First-principles data

We ran EAM (force field) on A15 Ta<sub>3</sub>Pt and found that its lowest optical-branch frequency at the BZ center (negative for an imaginary mode) is 68.75 cm-1.
We ran r2SCAN+U on Bi<sub>2</sub>ZnFeO<sub>6</sub> in R3 (remark: may be too low, without LO-TO splitting) and found that its maximum phonon frequency is 593 cm-1.
We ran r2SCAN+rVV10 on CaGe<sub>3</sub>Br<sub>8</sub> in R-3m and found that its mean atomic volume is 30.0 Å³ per atom.
We ran r2SCAN+rVV10 on La<sub>4</sub>PTe<sub>2</sub>S in P2/m and found that its DOS(E<sub>F</sub>) (with SOC) is 0.44 per eV per atom.
We ran r2SCAN on Mg<sub>3</sub>ZnGa<sub>2</sub> in Ibam and found that its absolute value of eQV_zz/h at the gallium nucleus is 19.5 MHz and its maximum gallium nuclear quadrupole resonance (NQR) frequency is 9.79 MHz.
When ZrRuAl in Cmcm is calculated with r2SCAN, the absolute value of eQV_zz/h at the ruthenium nucleus is 35.3 MHz, the maximum ruthenium nuclear quadrupole resonance (NQR) frequency is 9.95 MHz, the main component V<sub>zz</sub> of the EFG tensor at Al is 3.76 ×10²¹ V/m², the EFG asymmetry parameter η at the Al site is 0.37, the absolute value of eQV_zz/h at the aluminum nucleus is 13.3 MHz and the maximum aluminum nuclear quadrupole resonance (NQR) frequency is 3.90 MHz.
When CsAlS<sub>2</sub> in Ama2 is calculated with r2SCAN, the computed smallest valence-to-conduction band gap at the same k-point is 3.848 eV.
We ran r2SCAN on Sc2IrPtGa4 in Amm2 and found that its Ga 4s orbital occupancy per atom is 1.1, its band center ε_4s − E<sub>F</sub> of occupied Ga states is -7.02 eV, its Ga 4p orbital occupancy per atom is 2.3 and its band center ε_4p − E<sub>F</sub> of occupied Ga states is -3.45 eV.